First-principles data

Compound & Symmetry & Case & Method & Remark & Result \\
\hline
Ce2NCl2F & Ibam & - & r2SCAN+U & - & band-gap shift per unit pressure -59.0 meV/GPa; calculated slope of E$_g$ versus the natural logarithm of volume 3.95 eV; calculated hydrostatic deformation potential of the lowest direct gap (dE/d ln V) 3.95 eV; volume scaling exponent of the magnetic moment 0.04; modulus of hydrostatic compression 67.0 GPa \\
2H-SiC & P63mc & +2.25% shear strain between [11-20] and [1-100] & PBEsol & - & strain energy 3.205 meV atom⁻¹; τ 4.414 GPa \\
Bi2 Cd1 Eu1 Rb2 & No. 115 & - & r2SCAN+rVV10 & - & convex hull distance ΔE$_{hull}$ 0.0 meV atom⁻¹; crystal binding energy relative to isolated atoms 2.42 eV per atom; calculated density 6.05 g/cm3; formation energy per atom including spin-orbit coupling -0.671 eV per atom \\
C$_7$H$_{13}$FeNO$_9$ & No. 2 & - & r2SCAN+U+rVV10 & - & band-gap shift per unit pressure -50.3 meV/GPa; calculated slope of E$_g$ versus the natural logarithm of volume 1.10 eV; calculated hydrostatic deformation potential of the lowest direct gap (dE/d ln V) 0.71 eV; volume scaling exponent of the magnetic moment -0.04; modulus of hydrostatic compression 21.9 GPa \\
Cu7Ti10S20 & Cm & - & r2SCAN+rVV10 & with most of the surface rearranged & particle elongation (Gibbs–Wulff construction) 1.08; Wulff shape flatness 1.045; Wulff area ratio A$_{hkl}$/A$_{total}$ for the dominant form 57 %; mean specific surface energy of the Wulff polyhedron 0.64 J m⁻²; nanoparticle formation energy (size 5 nm) -1.153 eV per atom; sphericity of the equilibrium crystal shape 0.85 \\
W2Mo5 & I4/mmm & (001) surface, 11.0 Å film & EAM (force field) & - & surface energy 2.44 J m⁻² \\
As1 Bi1 Mg1 O4 & No. 8 & - & r2SCAN & - & ΔH$_f$ -1.65 eV per atom \\
Hf2ZrN & Cmmm & - & r2SCAN & - & mean imaginary part of the interband dielectric function from 800 to 2500 nm 25 \\